Simulation summary

AgHg<sub>2</sub>InTe<sub>4</sub> (I-4)
functional: r2SCAN+rVV10
net magnetic moment per f.u.: 0.00 Bohr magnetons

NbNi<sub>6</sub>Al (P6<sub>3</sub>/mmc)
functional: r2SCAN
total spin moment per formula unit: 0.00 μB